Computed values

| crystal | space group | case | theory | remark | result |
|---|---|---|---|---|---|
| In2ZnSe4 | P-42m | - | PBEsol+D3(BJ) | - | formation energy -0.51 eV per atom |
| Mo(110) on top of TiN(110) (rock salt type) | - | - | r²SCAN+rVV10 | - | work of separation 3.85 J/m²; work of adhesion (at most twice the metal's surface energy) 3.85 J/m²; contact angle 82 degrees; spacing 1.96 Å |
| GaRb2F5 | P4/mmm | - | DFT-r2SCAN | - | mean Bader charge (Rb) 0.92 e; mean Bader charge (Ga) 2.18 e; mean Bader charge (F) -0.80 e |
| Ti3C | Immm | - | DFT-PBEsol | - | volume 14.2 Å³ per atom |
| GaIn3O6 | Cmc2_1 | n-type carriers | r²SCAN + spin-orbit coupling | - | Seebeck coefficient at 900 K (doping 1e+18 per cm³) -431 μV/K; Seebeck coefficient at 900 K (doping 1e+19 per cm³) -239 μV/K; Seebeck coefficient at 900 K (doping 1e+20 per cm³) -87 μV/K |
| Ta2BaO6 | Pbam | - | DFT-HSE06 | doubtful: two programs disagree under PBEsol; without LO-TO splitting | highest zone-center phonon 854 cm⁻¹ |
| cubic ZnS(110) with a β-Mo2N(100) overlayer | - | - | r²SCAN+rVV10 with HSE06 band edges | this method failed a lab check: a barrier's change between two metals on one substrate | electron barrier 1.16 eV; hole barrier 2.24 eV |
| P21 HfZrO4(001) [ferroelectric hafnia (100)] on Pca21 HfO2(100) | - | - | r²SCAN+rVV10 | - | work of separation 3.89 J/m²; shortest distance across 2.13 Å; interface dipole 0.01 eV |
| Co9Ba2O14 | R-3 | - | r²SCAN+U | - | energy above hull 10 meV/atom; density 6.28 g/cm³ |
| BaLiAs | P-6m2 | arsenic interstitial (As_i), in the growth that favours it most | r²SCAN+rVV10 with HSE06 band edges | - | formation energy with Fermi level at valence band top (charge -1) 2.52 eV |
| TiCoRuSi | F-43m | - | DFT-r2SCAN | - | electrons per atom (filled shells, Ti 3d) 2.9; band centre from the Fermi level (filled shells, Ti 3d) -2.94 eV; electrons per atom (filled shells, Co 3d) 7.9; band centre from the Fermi level (filled shells, Co 3d) -2.55 eV; electrons per atom (filled shells, Ru 4d) 7.5; band centre from the Fermi level (filled shells, Ru 4d) -3.25 eV |
| WV | Fd-3m | on the lattice of TaW | DFT-r2SCAN | - | mean distance to the nearest neighbour 2.796 Å; mean distance from the V site to its 8 nearest neighbours 2.796 Å |
| MgZnSn2Sb4 | I-4 | (112) surface | r²SCAN+rVV10 | - | surface energy 0.59 J/m² |
| Y8C3Se4S | R-3m | - | DFT-r2SCAN | - | permittivity at 633 nm (ε1) 8.2; permittivity at 633 nm (ε2) 6.0 |
| BiFe(SeO3)3 | P212121 | - | DFT-HSE06 | - | calculated least direct gap 3.64 eV; calculated band gap with spin-orbit coupling 3.56 eV |
| orthorhombic LaScO3(100)/bcc Ta(110) | - | - | r²SCAN+rVV10 | an idealized interface; this method failed its lab check | inverse interface capacitance with relaxed ions -0.5 m²/F; added equivalent oxide thickness with relaxed ions -0.2 Å |
| InLa3S6 | Cmc2_1 | - | DFT-r2SCAN | - | refractive indices for light polarised (along a) 2.399; refractive indices for light polarised (along b) 2.381; refractive indices for light polarised (along c) 2.460 |
| Zn3Co2Fe | Cmmm | - | DFT-r2SCAN | - | magnetic moment 0.92 μB per atom |
| MgAgCaSi2 | I-4m2 | - | TPSS | - | density of states within about 0.2 eV of the Fermi level 0.192 states/eV per atom |
| La2TiPt3Si4 | P-4m2 | - | DFT-r2SCAN | - | calculated band gap 0.00 eV |
| cubic TiC(100)/CsCl-type TmTl(110) | - | - | r²SCAN+rVV10 | - | work of separation 2.24 J/m²; shortest distance across 2.34 Å; contact potential 0.71 eV |
| MgSr2TeO6 (31-1) surface | C2/m | top layer O, then O, from the bulk band edges | DFT-r2SCAN | - | surface ionization energy 6.85 eV |
| SnIn2Ir | Cmcm | recoil-free γ-ray resonance absorption by tin-119 | DFT-r2SCAN | - | isomer shift against CaSnO3 or SnO2 (Sn) 2.28 mm/s; quadrupole splitting (Sn) -2.39 mm/s; field gradient Vzz (Sn) 27.6 ×10²¹ V/m²; field gradient's asymmetry (Sn) 0.51 |
| ErS2 | P4/nmm | - | DFT-r2SCAN | - | formation energy -1.91 eV per atom |
| TiC | I4/mmm | - | MACE-MPA-0 (machine-learned potential) | - | highest zone-centre vibration of the computed cell 595.4 cm⁻¹ |
| perovskite ScYO3 | - | - | DFT-r2SCAN | - | calculated least direct gap 5.06 eV |
| LaSbO4 | P2_1/c | hydrogen at an interstitial site (H_i) | DFT-HSE06 | - | transition level above valence band (+1/-1) 3.79 eV; transition level below conduction band (+1/-1) 1.17 eV |
| kesterite-type ZnCu2GeSe4 | - | - | HSE06 + spin-orbit coupling | - | undoped conductivity over relaxation time (a, 600 K) 0.00021 ×10¹⁸ per Ω m s; undoped conductivity over relaxation time (a, 900 K) 0.011 ×10¹⁸ per Ω m s; undoped conductivity over relaxation time (c, 600 K) 0.00021 ×10¹⁸ per Ω m s; undoped conductivity over relaxation time (c, 900 K) 0.010 ×10¹⁸ per Ω m s |
| NbHf3C2N2 | R-3m | - | PET-OMat-S (machine-learned potential) | - | lowest optical phonon at the zone centre (negative if imaginary) 88.61 cm⁻¹ |
| Pd6Ge2S (10-10) surface | P-62m | 6.0 Å film | DFT-r2SCAN | - | mean distance to the nearest neighbour 2.490 Å; distance between the film's outermost nuclei 4.469 Å; shortest distance between two atoms 2.468 Å |
| IrNi4Y2As3 | P-4m2 | - | DFT-r2SCAN | - | permittivity at 633 nm (ε1) -0.26; permittivity at 633 nm (ε2) 16 |
| TlK4Cl5 | Immm | - | r²SCAN+rVV10 | - | hole mass (along b) 0.34 m_e; hole mass (along a) 19 m_e |